Calculated properties

Compound; Space group; Method; Calculated Eg [eV]
Ag4HfTe4; I-42m; DFT (r2SCAN); 1.87